Calculated properties

- rhombohedral Sc4CoRu2Sn in R-3m: r²SCAN absolute value of the nuclear quadrupole coupling constant of ruthenium 9.91 MHz, frequency of the uppermost Ru NQR line 2.97 MHz, main component Vzz of the EFG tensor at Sn -0.90 ×10²¹ V/m², asymmetry parameter η of the Sn EFG tensor 0.00